* Cu0.875Ag0.125AlSe2 (space group I-42d), random alloy: r2SCAN meta-GGA average volume per atom 22.0 Å^3/atom